First-principles data

* Ag₂AlInW₄O₁₆ [#3]: PET-MAD-S 1.6+D3(BJ) (machine-learned potential) volume of the conventional unit cell 286.6 Å³, number of formula units Z 1
* TaNbP₂O₁₀ [#99]: LAK unit cell volume 169.7 Å³, number of formula units Z 1